First-principles data

hybrid DFT (HSE06) run on GaSb (gallium antimonide) (space group C2/m) finished: calculated bandgap = 0.56 eV [lab value: GaSb (phase not stated): band gap = 0.7 eV (direct, Γ15v-Γ1c transition)]